| Crystal | Symmetry | Method | Softest optical mode frequency at q = 0 (negative if unstable) [cm⁻¹] | Isotropically averaged linear thermal expansion coefficient (TEC) at 300 K [ppm/°C] | Heat-capacity-weighted average of the mode Grüneisen parameters at 300 K | Isobaric heat capacity C$_p$ at T = 300 K [J/(mol K)] | 298.15 K entropy [J/(mol K)] |
|---|---|---|---|---|---|---|---|
| AuSnBi | F-43m | GGA-PBEsol | 88.37 | 15.50 | 2.252 | 76.98 | 155.58 |
| pyrite-type SiAs$_2$ | Pa-3 | GGA-PBEsol | 100.7 | 10.80 | 1.403 | 69.90 | 87.69 |